Simulation summary

Crystal & Symmetry & System & Functional & Remark & Result \\
\hline
CHf$_{2}$Tl MAX phase & - & - & r²SCAN & - & transition temperature T$_{c}$ calculated with μ* set to 0.10 0.00 K; transition temperature T$_{c}$ calculated with μ* set to 0.16 0.00 K \\
InO$_{3}$Sb & R3m & pressure: 1.5 GPa & r²SCAN & - & a 5.941 Å; unit-cell parameter c 7.603 Å; density 6.100 g/cm^3; average nearest-neighbor distance ⟨d$_{NN}$⟩ 2.014 Å; shortest Sb nearest-neighbour distance 1.996 Å; maximum first-shell bond length around antimony 1.996 Å \\
Si/Si0.875Sn0.125 on Si0.75Ge0.25(001) & - & - & HSE06 with spin–orbit coupling & - & conduction-band offset (Si$_{0.875}$Sn$_{0.125}$ minus Si) 0.124 eV; valence-band offset (Si minus Si$_{0.875}$Sn$_{0.125}$) -0.365 eV; calculated band gap E$_{g}$ of Si 0.961 eV; calculated band gap E$_{g}$ of Si$_{0.875}$Sn$_{0.125}$ 0.721 eV \\
N$_{2}$O$_{6}$Ti & P-1 & - & r2SCAN+U+rVV10 & - & net magnetic moment μ 0.00 μB/atom \\
bloedite (Na$_{2}$Mg(SO$_{4}$)$_{2}$·4H$_{2}$O) & - & - & r²SCAN & - & second-order elastic constant C$_{44}$ 23.4 GPa; second-order elastic constant C$_{55}$ 21.7 GPa; second-order elastic constant C$_{66}$ 30.7 GPa; second-order elastic constant C$_{15}$ -1.4 GPa; second-order elastic constant C$_{25}$ -2.2 GPa; second-order elastic constant C$_{35}$ 2.6 GPa \\
CuORb & I4/mmm & mobile holes (h⁺) & r2SCAN with spin–orbit coupling & The undoped crystal's own electrons and holes change the coefficient by 10 μV/K or more up to 10¹⁸ per cm³ at 900 K, and the second set's often at heavier doping and lower temperature too. Those values hang on the gap, and on giving electrons and holes the same relaxation time. r2SCAN usually makes a gap too narrow; The holes are so heavy that they may hop rather than move in bands, which the calculation assumes & absolute Seebeck coefficient S(T = 300 K) at doping level N = 1e+18 cm⁻³ 747 uV/K; absolute Seebeck coefficient S(T = 300 K) at doping level N = 1e+19 cm⁻³ 548 uV/K; absolute Seebeck coefficient S(T = 300 K) at doping level N = 1e+20 cm⁻³ 349 uV/K; absolute Seebeck coefficient S(T = 300 K) at doping level N = 1e+21 cm⁻³ 141 uV/K \\
AgIn$_{0.1}$Al$_{0.9}$Te$_{2}$ & I-42d & random solid solution & r2SCAN+rVV10 & - & volume per atom 30.6 Å3/atom \\
Rb2PtAs2 & Cmcm & at 300 K & r2SCAN+rVV10 & - & cubic force at classical thermal amplitudes (% of harmonic) 23; Γ$_{4ph}$ as a percentage of Γ$_{total}$ for heat-carrying phonons 16; percentage contribution of tunneling to thermal conductivity 15 \\
orthorhombic calcium titanium oxide & - & - & r²SCAN & no self-trapped carrier was found & stabilization energy due to electron self-trapping 0.00 eV; self-trapping energy of a metal- or metalloid-centered electron polaron 0.00 eV \\
Ag$_{2}$Cl$_{6}$HgMg & R3 & - & r²SCAN & - & in-plane (ab) hole effective mass 3.9 m_0; c-axis hole effective mass 5.1 m_0 \\
NiO$_{10}$P$_{2}$V$_{2}$ & P2$_{1}$/c & - & r2SCAN+U & - & ΔH$_{f}$ -2.37 eV atom⁻¹ \\
B$_{2}$MgRh$_{2}$ & Fddd & - & r²SCAN & - & D(E$_{F}$) 0.060 per eV per atom \\
V5Cr4Au & P4/mmm & - & r²SCAN & - & average Bader charge of V 0.56 e; average Bader charge of Cr -0.41 e; average Bader charge of Au -1.16 e \\
Ga$_{4}$IrRh$_{2}$Sr & R-3m & - & r²SCAN & metallic, and in good metals electrons carry most of the heat & B/G 1.81; longitudinal sound velocity 4.42 km s⁻¹; transverse acoustic velocity 2.49 km s⁻¹; mean sound speed 2.77 km s⁻¹; T$_{D}$ 316 K; κ$_{min}$ 0.77 W/m-K \\
β-barium fluorozirconate & - & F vacancy defect, Wyckoff 16o, x = 0.19, y = 0.13, z = 0.75 & HSE & - & charge-state transition level (+/0) referenced to the VBM 7.92 eV; charge-state transition level (+/0) under the CBM 0.80 eV; charge-state transition level (0/−) referenced to the VBM 8.45 eV \\
Cl$_{6}$NaO$_{2}$W$_{2}$ & Imm2 & - & r2SCAN+U+rVV10 & - & tungsten 5d occupation number per atom 3.6; barycentre of the filled part of the W 5d band referenced to the Fermi energy -4.87 eV; oxygen 2p occupation number per atom 4.8; barycentre of the filled part of the O 2p band referenced to the Fermi energy -5.44 eV; chlorine 3p occupation number per atom 5.4; barycentre of the filled part of the Cl 3p band referenced to the Fermi energy -3.84 eV \\